Calculated properties

Formula, Symmetry, Method, Result
MgGeSe₃, R3̄, DFT (LDA), "volume of the conventional unit cell (hexagonal axes, Z = 6) 648.0 Å³; volume per atom 21.60 Å³"
Zr₆IrPd, I4/mmm, DFT (r2SCAN), conventional cell volume 328.0 Å³; number of atoms in the cell 16; volume per atom 20.50 Å³
HfZrW₂Mo₂, Imm2, DFT (PBEsol), cell volume V 214.3 Å³; number of formula units Z 2
Sc2LuAlO6, R3, DFT (PBE), "conventional cell volume (hexagonal axes, Z = 3) 346.6 Å³"
W7Nb, P-4m2, DFT (PBEsol), unit-cell volume 128.9 Å³; number of formula units Z 1; volume per atom 16.11 Å³
SrGe₂ (strontium digermanide), Pnma, DFT (r2SCAN), volume of the unit cell (24 atoms) 650.6 Å³
RuAsSe, P2₁/c, PET-OMAD-S (machine-learned potential), cell volume V (12 atoms) 207.7 Å³
ordered Ba₀.₅Sr₀.₅AuSBr, P4mm, PET-MAD-S 1.6 (machine-learned potential), volume of the unit cell 220.1 Å³; number of atoms in the cell 8